Simulation summary

- Ca1 Cs1 Ga1 Te3 (Cmcm, #63): r2SCAN+rVV10 mean Bader charge (Cs) 0.79 e, mean Bader charge (Ca) 1.46 e, mean Bader charge (Ga) 0.66 e, mean Bader charge (Te) -0.97 e